- CrHfCN (space group Cm), manganese replacing chromium (Mn_Cr), 1 in 8: HSE06 (remark: doubtful) net magnetic moment of the simulation cell (spin only) 0.000 μB, maximum site-projected spin moment 3.374 μB
- In3AlP2As2 (space group P3m1), neutral vacancy on the arsenic sublattice (V_As) (next to 4 In), 32-atom cell: sX-LDA (remark: doubtful) net magnetic moment of the simulation cell (spin only) 0.500 μB, maximum site-projected spin moment 0.072 μB
- ZnAl4O7 (space group C2/c), neutral Al vacancy (site 2 of 2), 48-atom cell: PBEsol+SOC net magnetic moment of the simulation cell (spin only) 2.998 μB, maximum site-projected spin moment 0.605 μB, magnitude of the largest atomic orbital magnetic moment 0.006 μB
- Pb5Ge3O11 (space group P3), antimony replacing lead (Sb_Pb) (site 7 of 9), 1 in 15: r²SCAN net magnetic moment of the simulation cell (spin only) 1 μB, maximum site-projected spin moment 0.024 μB